{"formula": "BaTaTe₃", "sg": "P6₃/mmc", "xc": "PET-OMAD-S (machine-learned potential)", "volume of the conventional unit cell (10 atoms) [Å³]": 306.4}
{"formula": "MnGa", "sg": "Cmcm", "xc": "HSE", "volume of the conventional unit cell [Å³]": 128.4, "number of formula units Z": 4}